Computed values

Compound  Space group  System  Theory  Remark  Mean electron mass [electron masses]
Si3Ge2Sn  Imm2  -  revTPSS  doubtful: the gap is so narrow that the bands may be inverted  0.26
CsCuAlF6  Imma  -  DFT-r2SCAN  -  21.00
Cs2PSe5  P-1  -  r²SCAN+rVV10  -  1.30
K4OsO5  C2  -  DFT-r2SCAN  -  16.00
Cd₃Zn₅S₈  No. 156  -  DFT-PBEsol  -  0.15
Rb₃Ce₃PaTe₈  No. 166  -  r²SCAN+rVV10  -  36.00
MgZn₄Se₂Te₃  No. 160  -  rMS-RPBEl  -  0.13
Sr₇Y₆SeF₃₀  No. 148  -  DFT-r2SCAN  -  23.00
Cs₂AsTe₃  No. 14  -  r²SCAN+rVV10  -  0.80
MgCu₂SiSSe₃  No. 8  under biaxial strain of -0.8% in the (001) plane  SCAN+rVV10  -  0.18
simmonsite Na₂LiAlF₆  -  -  DFT-r2SCAN  -  0.60
C₁₀H₁₀O₄S₂  No. 2  pressurized to 8 GPa  SCAN  -  1.22
double perovskite Y₂CoMnO₆  -  -  r²SCAN+U  -  2.40
RbTlMo₂O₈  No. 164  -  DFT-r2SCAN  -  8.40
CsCuBr2  P4/nmm  -  PBEsol+D3(BJ)  -  0.46
Sr₂SnO₄  No. 14  uniaxially strained by -0.8% along [010]  DFT-PBEsol  -  0.38